Simulation summary

Q: What does r²SCAN give for MgNiSi [I4/mmm]?
A: The electric field gradient (EFG) V_zz at magnesium nuclei is -0.90 ×10²¹ V/m², the quadrupole asymmetry parameter for magnesium is 0.00, the magnitude of e²qQ/h at the Mg site is 4.32 MHz, the max. NQR freq. (Mg) is 1.30 MHz, the electric field gradient (EFG) V_zz at nickel nuclei is -1.81 ×10²¹ V/m² and the quadrupole asymmetry parameter for nickel is 0.27.